r²SCAN predicts that a (110) slab of VRu2Zn [Fm-3m, no. 225] (film 6.3 angstroms in thickness) has a mean distance to the nearest neighbour of 2.480 Å, a distance between the film's outermost nuclei of 4.970 Å and a shortest distance between two atoms of 2.421 Å.

r²SCAN predicts that Pb2SnSiAs4 [I-4] (on the lattice of Cd2SnSiAs4) has a mean distance to the nearest neighbour of 2.421 Å and a mean distance from the Pb site to its 4 nearest neighbours of 2.782 Å.

GGA-PBEsol predicts that RbAsH2 [Cm, no. 8] (lattice fixed to that of CsAsH2) has a mean distance to the nearest neighbour of 1.954 Å and a mean distance from the Rb site to its 5 nearest neighbours of 3.214 Å.

r²SCAN predicts that Ta2Se3 [P21/m, no. 11] (+1.5% biaxial (100) strain at constant perpendicular cell length) has a mean distance to the nearest neighbour of 2.584 Å, a shortest distance from Se to its first shell of neighbours of 2.517 Å and a longest distance from Se to its first shell of neighbours of 3.145 Å.

r2SCAN+rVV10 predicts that Al2B2N3As [P3m1] (on the lattice of Ga2B2N3As) has a mean distance to the nearest neighbour of 1.833 Å and a mean distance from the Al site to its first shell of neighbours of 2.435 Å.

GGA-PBEsol gives Ir3Co [Imm2, no. 44] (120° spin-spiral state) a mean distance to the nearest neighbour of 2.634 Å.

r²SCAN predicts that Hg6SSe4Te [P3m1, no. 156] (lattice fixed to that of Cd6SSe4Te) has a mean distance to the nearest neighbour of 2.643 Å and a mean distance from the Hg site to its 4 nearest neighbours of 2.671 Å.

r²SCAN gives LaAg2Al3 [P6/mmm, no. 191] (lattice fixed to that of LaPd2Al3) a mean distance to the nearest neighbour of 2.741 Å and a mean distance from the Ag site to its 6 nearest neighbours of 2.655 Å.